Computed values

At the PET-MAD-S 1.6 (machine-learned potential) level, Sc4Rh2AuCu (R-3m) shows a cell volume V (hexagonal axes, 24 atoms) of 416.1 Å³.
According to r2SCAN+D3, Hg3Te2Br2 (I2_13) has a cell volume V of 887.6 Å³ and a number of formula units Z of 4.
At the r2SCAN+rVV10 level, Li4Pd4Ge (I4/mmm) shows a cell volume V of 243.5 Å³ and a number of formula units Z of 2.
At the r2SCAN level, FeOsAs4 (P2/m) shows a cell volume V (6 atoms) of 96.60 Å³ and a volume per atom of 16.10 Å³.
At the r2SCAN level, Sr2AgAs (R-3m) shows a cell volume V (hexagonal axes, 12 atoms) of 410.7 Å³ and a volume per atom of 34.22 Å³.
At the BEEF-vdW level, VAg2 (Immm) (remark: not the ground state; doubtful) shows a cell volume V of 99.31 Å³ and a number of atoms in the cell of 6.
At the r2SCAN level, Sr2GaSi3 (Pmm2) shows a cell volume V (6 atoms) of 139.6 Å³ and a volume per atom of 23.26 Å³.
According to optB86b-vdW, B2 TiRu (Pm-3m) has a cell volume V of 28.69 Å³ and a number of formula units Z of 1.
At the LDA level, Rb2CaMgF6 (Fm-3m) shows a cell volume V (Z = 4) of 571.2 Å³ and a volume per atom of 14.28 Å³.
According to r2SCAN+rVV10, KAgSe (P4/nmm) has a cell volume V of 152.3 Å³ and a number of formula units Z of 2.
According to r2SCAN, BaHg3Ti4O12 (Im-3) has a cell volume V (Z = 2) of 468.0 Å³ and a volume per atom of 11.70 Å³.
At the LDA level, GeBi2Te4 (I-4m2) shows a cell volume V of 449.3 Å³ and a number of atoms in the cell of 14.
At the r2SCAN level, Y2Ni (Cmc21) shows a cell volume V (12 atoms) of 293.5 Å³ and a volume per atom of 24.46 Å³.
According to r2SCAN+SOC, KBaMo6S6 (P-6) has a cell volume V (Z = 1) of 292.8 Å³.
According to r2SCAN+U, infinite-layer SrFeO2 (P4/mmm) has a cell volume V (4 atoms) of 55.48 Å³ and a volume per atom of 13.87 Å³.
At the PET-OMat-S (machine-learned potential) level, ordered Cd0.5Hg0.5S (R3m) shows a cell volume V (hexagonal axes, 12 atoms) of 318.6 Å³.